Simulation summary

Crystal  Space group  Case  Method  Remark  Result
Ti$_2$TaPt$_5$  Ibam  -  DFT-r2SCAN  -  permittivity at 633 nm (ε1) 12; permittivity at 633 nm (ε2) 23
TaNb$_3$As$_2$P$_2$  Cm  (001) plane strained biaxially by -3.6%  DFT-r2SCAN  without LO-TO splitting  highest zone-center phonon frequency 413 cm-1